Simulation summary

| Compound | Symmetry | System | Theory | Remark | Result |
|---|---|---|---|---|---|
| hafnia | #29 | defect pair of an O self-interstitial and a Si atom occupying a Hf lattice site | DFT (r2SCAN) | some electrons of Si_Hf–O_i(-4) may be the host's own | binding energy of the complex (Si_Hf (q = -2) + O_i (q = -2) → (Si_Hf-O_i) (q = -4), positive if bound) 0.30 eV |
| β-silicon nitride | - | defect pair of O at an interstitial site and a P atom occupying a Si lattice site | PBE0 | the host may rearrange around O_i(-2) | binding energy of the complex (P_Si (q = +1) + O_i (q = -2) → (P_Si-O_i) (q = -1), positive if bound) 1.90 eV |
| monoclinic zirconium dioxide | - | defect pair of a La atom occupying a Zr lattice site and a La atom occupying a Zr lattice site | DFT (r2SCAN) | the host may rearrange around La_Zr–La_Zr(+2); the host may rearrange around La_Zr(+1) | binding energy of the complex (La_Zr (q = +1) + La_Zr (q = +1) → (La_Zr-La_Zr) (q = +2), positive if bound) 0.13 eV |
| hexagonal gallium nitride | - | defect pair of an As atom occupying a N lattice site and an As atom occupying a N lattice site | hybrid DFT (HSE06) | - | binding energy of the complex (As_N (q = +1) + As_N (q = +1) → (As_N-As_N) (q = +2), positive if bound) 1.56 eV; binding energy of the complex (As_N (q = 0) + As_N (q = +1) → (As_N-As_N) (q = +1), positive if bound) 0.82 eV; binding energy of the complex (As_N (q = 0) + As_N (q = 0) → (As_N-As_N) (q = 0), positive if bound) -0.02 eV |
| 4H-silicon carbide | - | defect pair of a C vacancy and a N atom occupying a C lattice site | hybrid DFT (HSE06) | - | binding energy of the complex (Fermi energy at the valence band edge, positive if bound) -0.87 eV; binding energy of the complex (Fermi energy at mid-gap, positive if bound) -0.12 eV; binding energy of the complex (Fermi energy at the conduction band edge, positive if bound) 1.76 eV; binding energy of the complex (neutral pair from neutral constituents, positive if bound) 1.55 eV |
| α-Al2O3 | R-3c | Mg on Al's site next to Zr on Al's site | hybrid DFT (HSE06) | - | binding energy of the complex (Fermi energy at the valence band edge, positive if bound) -0.03 eV; binding energy of the complex (Fermi energy at mid-gap, positive if bound) 0.57 eV; binding energy of the complex (Fermi energy at the conduction band edge, positive if bound) -0.41 eV; binding energy of the complex (neutral pair from neutral constituents, positive if bound) 6.02 eV |
| HZO | #7 | defect pair of a F atom occupying an O lattice site and an Al atom occupying a Hf lattice site, an ordered alloy | PBE0 | - | binding energy of the complex (Al_Hf (q = 0) + F_O (q = +1) → (Al_Hf-F_O) (q = +1), positive if bound) 0.22 eV; binding energy of the complex (Al_Hf (q = -1) + F_O (q = +1) → (Al_Hf-F_O) (q = 0), positive if bound) 0.58 eV; binding energy of the complex (Al_Hf (q = -1) + F_O (q = 0) → (Al_Hf-F_O) (q = -1), positive if bound) 0.44 eV; binding energy of the complex (Al_Hf (q = -1) + F_O (q = -1) → (Al_Hf-F_O) (q = -2), positive if bound) 0.33 eV |
| zircon-type hafnium silicate | - | defect pair of a La atom occupying a Hf lattice site and a F atom occupying an O lattice site | hybrid DFT (HSE06) | - | binding energy of the complex (Fermi energy at the valence band edge, positive if bound) 0.07 eV; binding energy of the complex (Fermi energy at mid-gap, positive if bound) 0.66 eV; binding energy of the complex (neutral pair from neutral constituents, positive if bound) 6.35 eV |
| cubic cadmium telluride | - | defect pair of a Te vacancy and a P atom occupying a Te lattice site | hybrid DFT (HSE06) | - | binding energy of the complex (P_Te (q = -1) + V_Te (q = +2) → (P_Te-V_Te) (q = +1), positive if bound) 0.63 eV |